compound	symmetry	functional	unit-cell volume (24 atoms) [Å³]
Na2CaGdF8	I-4m2	r2SCAN meta-GGA	319.7